Calculated properties

When O-site F in clinoenstatite (MgSiO3) (crystallographic site 4e, x/a = 0.39, y/b = 0.22, z/c = 0.51) is calculated with r²SCAN with HSE06 band edges, the (+/−) transition level above the valence band is 4.69 eV and the (+/−) transition level below the conduction band is 2.03 eV.

When a Si interstitial in Ag4SiO4 (P42/n) is calculated with HSE, the (4+/3+) transition level above the valence band is 0.40 eV, the (4+/3+) transition level below the conduction band is 1.45 eV, the (3+/2+) triple donor level above the valence band is 0.43 eV and the (3+/2+) triple donor level below the conduction band is 1.42 eV.

We ran HSE on O-site N in novgorodovaite (Ca2(C2O4)Cl2·2H2O) (Wyckoff 8j, x = 0.11, y = 0.32, z = 0.99) and found that its (+/0) donor level above the valence band is 2.88 eV, its (+/0) donor level below the conduction band is 2.37 eV, its (0/−) acceptor level above the valence band is 3.18 eV and its (0/−) acceptor level below the conduction band is 2.07 eV.

We ran r²SCAN+rVV10 with HSE06 band edges on O-site N in C11H10O3 (P21) (at (0.21, 1.0, 0.91), Wyckoff 2a) and found that its (0/−) acceptor level above the valence band is 1.65 eV and its (0/−) acceptor level below the conduction band is 1.00 eV.